First-principles data

At the DFT (r2SCAN) level, Sc5CoCu4 (P4/mmm) shows a ⟨q_Bader⟩(Sc) of 1.48 e, a ⟨q_Bader⟩(Co) of -1.55 e and a ⟨q_Bader⟩(Cu) of -1.46 e.

According to r2SCAN+rVV10, monoclinic BiErK2Te4 (P2/m) has a ⟨q_Bader⟩(K) of 0.79 e, a ⟨q_Bader⟩(Er) of 1.81 e, a ⟨q_Bader⟩(Bi) of 0.91 e and a ⟨q_Bader⟩(Te) of -1.08 e.

At the DFT (r2SCAN) level, rhombohedral PaTlF6 (R-3m) shows a ⟨q_Bader⟩(Tl) of 0.94 e, a ⟨q_Bader⟩(Pa) of 3.26 e and a ⟨q_Bader⟩(F) of -0.70 e.

According to DFT (r2SCAN), orthorhombic PtScSi2 (Pnma) has a ⟨q_Bader⟩(Sc) of 1.59 e, a ⟨q_Bader⟩(Pt) of -2.02 e and a ⟨q_Bader⟩(Si) of 0.22 e.

At the DFT (r2SCAN) level, monoclinic Au3ZrSc2 (P2/m) shows a ⟨q_Bader⟩(Sc) of 1.63 e, a ⟨q_Bader⟩(Zr) of 1.53 e and a ⟨q_Bader⟩(Au) of -1.60 e.

According to DFT (r2SCAN), CoRh5Zn4 (P4/mmm) has a ⟨q_Bader⟩(Co) of 0.50 e, a ⟨q_Bader⟩(Rh) of -0.46 e and a ⟨q_Bader⟩(Zn) of 0.45 e.

According to r2SCAN+U+rVV10, monoclinic YbCoO2H2Cl2 (Pm) has a ⟨q_Bader⟩(Yb) of 1.78 e, a ⟨q_Bader⟩(Co) of 1.20 e, a ⟨q_Bader⟩(O) of -1.31 e, a ⟨q_Bader⟩(H) of 0.59 e and a ⟨q_Bader⟩(Cl) of -0.76 e.

At the DFT (r2SCAN) level, CoPd2Pt6 (P-6m2) shows a ⟨q_Bader⟩(Co) of 0.57 e, a ⟨q_Bader⟩(Pd) of 0.09 e and a ⟨q_Bader⟩(Pt) of -0.12 e.

At the r2SCAN+rVV10 level, RbPSe3 (P3121) shows a ⟨q_Bader⟩(Rb) of 0.82 e, a ⟨q_Bader⟩(P) of 0.43 e and a ⟨q_Bader⟩(Se) of -0.42 e.

According to DFT (r2SCAN), KLa2TaO6 (C2/m) has a ⟨q_Bader⟩(K) of 0.84 e, a ⟨q_Bader⟩(La) of 2.16 e, a ⟨q_Bader⟩(Ta) of 2.84 e and a ⟨q_Bader⟩(O) of -1.34 e.

At the r2SCAN+rVV10 level, monoclinic PtSbTe4 (P2/m) shows a ⟨q_Bader⟩(Pt) of -0.40 e, a ⟨q_Bader⟩(Sb) of 0.55 e and a ⟨q_Bader⟩(Te) of -0.04 e.

According to DFT (r2SCAN), tetragonal Ag3Pd4Sb (I4/mmm) has a ⟨q_Bader⟩(Pd) of -0.21 e, a ⟨q_Bader⟩(Ag) of 0.09 e and a ⟨q_Bader⟩(Sb) of 0.55 e.

According to DFT (r2SCAN), K4AgF5 (I4/m) has a ⟨q_Bader⟩(K) of 0.87 e, a ⟨q_Bader⟩(Ag) of 0.72 e and a ⟨q_Bader⟩(F) of -0.84 e.

According to DFT (r2SCAN), Sr2Au5Zn2 (P4/mmm) has a ⟨q_Bader⟩(Sr) of 1.45 e, a ⟨q_Bader⟩(Au) of -0.67 e and a ⟨q_Bader⟩(Zn) of 0.24 e.

At the r2SCAN+rVV10 level, Na2CrSbTe4 (P2/m) shows a ⟨q_Bader⟩(Na) of 0.84 e, a ⟨q_Bader⟩(Cr) of 1.08 e, a ⟨q_Bader⟩(Sb) of 0.71 e and a ⟨q_Bader⟩(Te) of -0.87 e.

According to DFT (r2SCAN), tetragonal Zn5Cu2Ru (I4/mmm) has a ⟨q_Bader⟩(Ru) of -0.55 e, a ⟨q_Bader⟩(Cu) of -0.16 e and a ⟨q_Bader⟩(Zn) of 0.18 e.

At the DFT (r2SCAN) level, orthorhombic SnFeHf (Cmcm) shows a ⟨q_Bader⟩(Hf) of 1.12 e, a ⟨q_Bader⟩(Fe) of -0.47 e and a ⟨q_Bader⟩(Sn) of -0.65 e.

According to DFT (r2SCAN), triclinic Tl2B4O5(OH)4·H2O (P-1) has a ⟨q_Bader⟩(Tl) of 0.84 e, a ⟨q_Bader⟩(H) of 0.62 e, a ⟨q_Bader⟩(B) of 2.42 e and a ⟨q_Bader⟩(O) of -1.51 e.

According to DFT (r2SCAN), orthorhombic Ru4Ta3Ti (Pmmm) has a ⟨q_Bader⟩(Ti) of 1.47 e, a ⟨q_Bader⟩(Ta) of 1.18 e and a ⟨q_Bader⟩(Ru) of -1.25 e.

According to DFT (r2SCAN), Ce3Os (Pnma) has a ⟨q_Bader⟩(Ce) of 0.69 e and a ⟨q_Bader⟩(Os) of -2.08 e.

According to DFT (r2SCAN), monoclinic V3AlO9 (C2/c) has a ⟨q_Bader⟩(Al) of 2.61 e, a ⟨q_Bader⟩(V) of 2.32 e and a ⟨q_Bader⟩(O) of -1.06 e.

At the DFT (r2SCAN) level, Nb3Al2 (P4/mbm) shows a ⟨q_Bader⟩(Nb) of 0.24 e.

At the DFT (r2SCAN) level, triclinic Ta8Sr20O39 (P1) shows a ⟨q_Bader⟩(Sr) of 1.60 e, a ⟨q_Bader⟩(Ta) of 2.83 e and a ⟨q_Bader⟩(O) of -1.40 e.

According to DFT (r2SCAN), tetragonal AuV2TiN (P4/mmm) has a ⟨q_Bader⟩(Ti) of 1.56 e, a ⟨q_Bader⟩(V) of 1.16 e, a ⟨q_Bader⟩(Au) of -1.98 e and a ⟨q_Bader⟩(N) of -1.91 e.